r2SCAN+DMFT at 600 K with a fixed double counting gives cubic Fe6Ga2B in #225 (double counting: fixed, bands: r2scan, kelvin: 600, wavelength: 5000) a paramagnet's gap in DMFT's optics of 0.0 eV, a reflectance at 5000 nm by DMFT of 85 %, an absorption coefficient at 5000 nm by DMFT of 29.9 per μm, a weight of the conductivity under 0.5 eV by DMFT, as a share of the bands' of 79 %, a solar absorptance of a flat surface by DMFT of 42.4 % and a daylight transmittance of a metal's 10 nm film by DMFT of 25 %.